Simulation summary

Task: estimate the HSE result for NaAgO2 (C2/c, monoclinic).
Answer: unit cell volume 245.2 Å³, number of atoms in the cell 16 and volume per atom 15.33 Å³